1. BaPtZn₂Sn [#107]: DFT-r2SCAN ρλ along the worst axis 23.5 ×10⁻¹⁶ Ω m²
2. In2Si2O7 [C2/m], Al on Si's site: r2SCAN with HSE06 band edges (remark: further charges may be stable) no-phonon line energy for electron trapping by the defect in charge state 0 3.31 eV, reorganisation energy λ for electron capture by a centre of charge 0 1.11 eV, ⟨ħω⟩ (e⁻ capture, initial q = 0) 67 meV, lower-bound Huang-Rhys factor for capture of an electron by the defect with charge 0 16.5, classical ΔE_b for nonradiative electron capture at charge 0 1.10 eV, luminescence peak if a centre of charge 0 captures an electron radiatively 2.21 eV
3. ZnAl₅As₆ [#157]: DFT-r2SCAN atomic volume 22.8 Å³ per atom
4. W₂B₃ [#44]: DFT-r2SCAN mean interband ε″ (800–2500 nm) 35
5. Ti₄ZnBi₂ [#140]: r2SCAN+rVV10 magnetic moment 0.70 μB/atom
6. (011̄2)-oriented Hf₈C₅ surface [#166]: DFT-r2SCAN surface energy per unit area 2.03 J/m²
7. antiperovskite Co₃CuN: HSE12 DOS within ~0.2 eV of E_F 0.135 states/eV per atom, electron spin polarization in an energy window around E_F -27.27 %, G_VRH 97.31 GPa, Young's modulus (Voigt–Reuss–Hill average) 250.0 GPa, c11 347.4 GPa, c12 116.8 GPa
8. BaV₄O₉ [#13], v(O) (q = 0), Wyckoff position 4g (0.11, 0.36, 0.65), O-rich limit: r2SCAN+U ΔM_net 2 μ_B
9. La5Si3C [P63/mcm]: DFT-r2SCAN imaginary part of the interband dielectric function at 0.5 eV 26, imaginary part of the interband dielectric function at 0.75 eV 22, imaginary part of the interband dielectric function at 1 eV 26, imaginary part of the interband dielectric function at 1.25 eV 20, imaginary part of the interband dielectric function at 1.5 eV 16, imaginary part of the interband dielectric function at 2 eV 17
10. Co₃Al₂Si₃O₁₂ [#230], at T = 300 K: r2SCAN+U frequency at 50% cumulative lattice thermal conductivity for 100 nm grains 168 cm⁻¹, frequency at 90% cumulative lattice thermal conductivity for 100 nm grains 523 cm⁻¹
11. RbAuI₃ [#12]: r2SCAN+rVV10 Pugh ratio (K/G) 2.84, longitudinal speed of sound 2.01 km s⁻¹, shear-wave speed c_s 0.98 km s⁻¹, mean sound velocity v_m 1.10 km s⁻¹, Debye temperature 96 K, amorphous limit of the lattice thermal conductivity 0.19 W/m·K
12. Sc2Mg2Zn15 [R-3m]: DFT-r2SCAN ħω_p 4.13 eV, Fermi velocity v_F (rms) 6.22 ×10⁵ m/s, ρ_0λ product 19.1 ×10⁻¹⁶ Ω m², minimum plasma frequency 4.04 eV, ħω_p (max) 4.30 eV, product of resistivity and electron mean free path along the most favourable axis 18.5 ×10⁻¹⁶ Ω m²
13. sodium dizirconium tris(phosphate) (NaZr₂(PO₄)₃) [#167], hole carriers: HSE06+SOC S at carrier concentration 1e+18 cm⁻³ and T = 600 K 684 uV/K, S at carrier concentration 1e+19 cm⁻³ and T = 600 K 486 uV/K, S at carrier concentration 1e+20 cm⁻³ and T = 600 K 290 uV/K, S at carrier concentration 1e+21 cm⁻³ and T = 600 K 104 uV/K
14. Mg₃Cu₅ [#65]: DFT-r2SCAN imaginary part of the interband dielectric function at 0.5 eV 66, imaginary part of the interband dielectric function at 0.75 eV 21, imaginary part of the interband dielectric function at 1 eV 8.2, imaginary part of the interband dielectric function at 1.25 eV 4.6, imaginary part of the interband dielectric function at 1.5 eV 4.2, imaginary part of the interband dielectric function at 2 eV 8.2
15. PbHgI2 [R3m]: r2SCAN+rVV10 ΔE_f -0.45 eV per atom
16. Li2NbI6 [R-3]: r2SCAN+rVV10 atomic volume 32.9 Å³ per atom
17. MgFePt₂ [#123]: r2SCAN+SOC magnetic anisotropy constant K -2.64 MJ/m³
18. Mg₂NiO₄ [#74]: r2SCAN+U F_vib(50 K) 80 meV atom⁻¹, F_vib(100 K) 80 meV atom⁻¹, F_vib(200 K) 75 meV atom⁻¹, F_vib(298 K) 64 meV atom⁻¹, F_vib(600 K) -1 meV atom⁻¹, F_vib(1000 K) -142 meV atom⁻¹
19. Cs₂KLa₃Se₆ [#12]: PET-MAD-S 1.6 (machine-learned potential) G_VRH 23.74 GPa, Young's modulus (Voigt–Reuss–Hill average) 58.00 GPa, maximum phonon frequency at Γ (simulation cell) 167.6 cm⁻¹, polycrystalline Poisson's ratio ν (Hill average) 0.221, polycrystalline longitudinal elastic wave velocity v_l 3.751 km s⁻¹, aggregate shear-wave velocity V_S 2.244 km s⁻¹
20. sinoite (disilicon dinitride oxide), N(O)-C(N) complex: DFT-HSE06 (1-/2-) double acceptor level above the valence band 3.44 eV, (1-/2-) double acceptor level below the conduction band 3.16 eV
21. YbCu₂Ge₂ [#139]: DFT-r2SCAN number of electrons in occupied 5d states per Yb atom 2.0, band center ε_5d − E_F of occupied Yb states -4.14 eV, number of electrons in occupied 4f states per Yb atom 13.7, band center ε_4f − E_F of occupied Yb states -0.33 eV, number of electrons in occupied 3d states per Cu atom 9.7, band center ε_3d − E_F of occupied Cu states -3.47 eV
22. SrIrPtGe₂ [#129]: DFT-r2SCAN ρλ along the worst axis 42.4 ×10⁻¹⁶ Ω m²
23. (111)-oriented pyrochlore Tl₂Nb₂O₇ surface: DFT-r2SCAN (remark: perhaps lowered by a distortion) surface energy per unit area 0.68 J/m²
24. NaMoRe₂O₆ [#2]: DFT-r2SCAN calculated minimum direct band gap 1.55 eV
25. BaV₃O₈ [#11], temperature: 300, grain: 50, mass of: Ba, mass: 20.0: Boltzmann equation in r2SCAN+U, with Ba's mass set to 20 (remark: without scattering by spins) b-axis κ_L at room temperature (r2SCAN+U, phonon BTE, one element's mass altered) 2.23 W/m·K, phonon thermal conductivity in the c direction at room temperature from the BTE with r2SCAN+U force constants and an artificial mass for one element 1.01 W/m·K, average lattice thermal conductivity for a grain size of 50 nm at room temperature (BTE, r2SCAN+U, atomic mass of one element changed) 1.47 W/m·K
26. Ba₃ThS₇ [#44]: r2SCAN+rVV10 electron effective mass along a 0.23 m0, conduction-band effective mass along c 1.1 m0, electron effective mass m_e* along the b direction 17 m0
27. ScCr(BO₃)₂ [#148]: r2SCAN+U Pugh ratio (K/G) 1.93, longitudinal speed of sound 9.27 km s⁻¹, shear-wave speed c_s 5.14 km s⁻¹, mean sound velocity v_m 5.72 km s⁻¹, Debye temperature 809 K, amorphous limit of the lattice thermal conductivity 2.5 W/m·K
28. Ta₂VMnFe₂Sb₃ [#156]: DFT-r2SCAN bulk modulus B 139 GPa
29. cinnabar mercury(II) telluride: r2SCAN+rVV10 ΔE_f -0.15 eV per atom [lab value: HgTe (F-43m): formation enthalpy = -33.89 kJ/mol]
30. Y₄C₅(100)/cubic CdSe(110): r2SCAN+rVV10 shortest interfacial contact distance 2.34 Å, interface dipole -1.17 eV
31. Fe₂SeS₃ [#6]: DFT-r2SCAN hole effective mass at 20 degrees from the crystallographic a direction 0.58 m0, hole eff. mass (20° from ab-plane normal) 1.4 m0, hole effective mass along [010] 1.8 m0
32. La8CoNi2Ir [P2/m]: DFT-r2SCAN ΔE_f -0.23 eV per atom